Simulation summary

With r2SCAN, we obtain for chalcopyrite magnesium silicon phosphide (at 300 K) a median phonon mean free path for heat conduction of 200 nm, a v$_{median}$ of heat-carrying phonons of 4.0 km s⁻¹ and a median phonon lifetime (heat-carrying modes) of 38 ps.
Calculations on BaSrGa$_4$O$_8$ (space group Imm2, No. 44) (at 300 K) with r2SCAN yield a median phonon mean free path for heat conduction of 27 nm, a v$_{median}$ of heat-carrying phonons of 2.6 km s⁻¹ and a median phonon lifetime (heat-carrying modes) of 8.9 ps.
Calculations on BiInSe$_3$ (space group R3m, No. 160) (at 300 K) with r²SCAN+rVV10 yield a median phonon mean free path for heat conduction of 13 nm, a v$_{median}$ of heat-carrying phonons of 1.5 km s⁻¹ and a median phonon lifetime (heat-carrying modes) of 7.6 ps.
With r2SCAN, we obtain for Ti2Pd2GaBi (space group I-42d) (at 300 K) a median phonon mean free path for heat conduction of 120 nm, a v$_{median}$ of heat-carrying phonons of 2.3 km s⁻¹ and a median phonon lifetime (heat-carrying modes) of 50 ps.
With r2SCAN, we obtain for farringtonite tribasic magnesium phosphate (space group P2$_1$/c, No. 14) (at 600 K) a median phonon mean free path for heat conduction of 11 nm, a v$_{median}$ of heat-carrying phonons of 3.6 km s⁻¹ and a median phonon lifetime (heat-carrying modes) of 2.9 ps.
With r2SCAN, we obtain for GaAlN$_2$ (space group Pmc2$_1$, No. 26) (at 600 K) a median phonon mean free path for heat conduction of 200 nm, a v$_{median}$ of heat-carrying phonons of 4.7 km s⁻¹ and a median phonon lifetime (heat-carrying modes) of 39 ps.
Calculations on ZnPd$_2$PtO$_6$ (space group Cmmm, No. 65) (at 300 K) with r2SCAN yield a median phonon mean free path for heat conduction of 79 nm, a v$_{median}$ of heat-carrying phonons of 3.0 km s⁻¹ and a median phonon lifetime (heat-carrying modes) of 24 ps.
Calculations on Hf$_2$RuPdSb$_2$ (space group I-42d, No. 122) (at 600 K) with r2SCAN yield a median phonon mean free path for heat conduction of 33 nm, a v$_{median}$ of heat-carrying phonons of 2.4 km s⁻¹ and a median phonon lifetime (heat-carrying modes) of 11 ps.